Computed values

Mn5Al2Si3 [Cmmm] by DFT-r2SCAN → cell volume 252.4 Å³, number of atoms in the cell 20
HfBaO2F2 [R3m] by DFT-PBE → unit cell volume (hexagonal axes) 268.0 Å³, number of atoms in the cell 18, volume per atom 14.89 Å³
C20H10Br2N2 [C2/c] by r2SCAN+rVV10 → cell volume (136 atoms) 1474 Å³
ZnMg3O4 [P4/mmm] by CHGNet 0.3.0 (machine-learned potential) → unit cell volume 78.26 Å³, number of formula units Z 1
Pb2STe [P4/mmm] by DFT-r2SCAN → unit cell volume 124.4 Å³, number of atoms in the cell 4, volume per atom 31.10 Å³
HfLu2O4I2 [I4/mmm] by r2SCAN+rVV10 → volume of the unit cell (18 atoms) 329.2 Å³
BaYbCdSb2 [Cmc21] by DFT-r2SCAN → unit cell volume 657.8 Å³, number of formula units Z 4
BeZnS2 [R3m] by DFT-r2SCAN → volume of the unit cell (hexagonal axes, 12 atoms) 203.8 Å³
TlPd4Sb12 [Im-3] by DFT-r2SCAN → unit cell volume 873.8 Å³, number of atoms in the cell 34, volume per atom 25.70 Å³
Ag5NiSn2 [Pm] by SevenNet-0 (machine-learned potential) → conventional cell volume 147.0 Å³, number of formula units Z 1
Mg2KCsAs2 [P4mm] by PET-OMat-S+D3(BJ) (machine-learned potential) → cell volume 170.4 Å³, number of formula units Z 1, volume per atom 28.41 Å³
InZr2N MAX phase by r2SCAN+SOC → unit cell volume (8 atoms) 139.7 Å³, volume per atom 17.47 Å³
CaY2Se4 [Fd-3m] by DFT-r2SCAN → volume of the conventional unit cell (Z = 8) 1717 Å³
Ta2Ti2C3 [C2/m] by DFT-r2SCAN → volume of the conventional unit cell 167.0 Å³, number of formula units Z 2
PtMgLa3 [C2/m] by DFT-r2SCAN → volume of the unit cell (Z = 4) 611.2 Å³, volume per atom 30.56 Å³
GaInCu2S4 [I-4] by DFT-HSE06 → unit-cell volume 323.6 Å³, number of formula units Z 2
Ti2CaBaO6 [P4/mmm] by rigid-ion Morse (force field) → unit cell volume 121.1 Å³, number of formula units Z 1, volume per atom 12.11 Å³
MgBa2O3 [Immm] by DFT-r2SCAN → unit cell volume (Z = 2) 211.7 Å³, volume per atom 17.64 Å³
wurtzite GeC by DFT-HSE06 → unit cell volume 47.31 Å³, number of formula units Z 2
B20 CoSi [P2_13] by RPBE → cell volume V 89.16 Å³, number of formula units Z 4, volume per atom 11.15 Å³
BeLiP [R-3m] by DFT-r2SCAN → volume of the unit cell (hexagonal axes) 239.5 Å³, number of formula units Z 6, volume per atom 13.31 Å³
CdPd [Pm-3m] by DFT-PBEsol → unit cell volume (Z = 1) 33.05 Å³
PdPt2Ga2 [R-3m] by DFT-r2SCAN → conventional cell volume (hexagonal axes) 223.9 Å³, number of atoms in the cell 15
MgCu2Cl4 [P-42m] by PET-OMAD-S (machine-learned potential) → unit cell volume (7 atoms) 150.1 Å³
GaIr2OsMn4 [Pmm2] by DFT-r2SCAN → cell volume (Z = 1) 110.8 Å³
LiNaRb4B2P4 [Cm] by DFT-r2SCAN → cell volume 675.0 Å³, number of formula units Z 2, volume per atom 28.13 Å³
Hf4Sb2Te3S8 [P3] by r2SCAN+rVV10 → unit cell volume 493.0 Å³, number of formula units Z 1
Ga2Pt4Y [P4_2/mnm] by DFT-r2SCAN → unit-cell volume (14 atoms) 239.5 Å³
Sn3Ge [I-42d] by DFT-HSE06 → cell volume (16 atoms) 402.2 Å³
Ru5Ta7 [P-3m1] by DFT-r2SCAN → unit cell volume 192.1 Å³, number of atoms in the cell 12, volume per atom 16.01 Å³
SrP [C2/m] by PET-OMAD-S (machine-learned potential) → unit cell volume (Z = 8) 475.0 Å³
Ga2AuPd9 [P4/mmm] by DFT-r2SCAN → volume of the conventional unit cell 179.3 Å³, number of formula units Z 1, volume per atom 14.94 Å³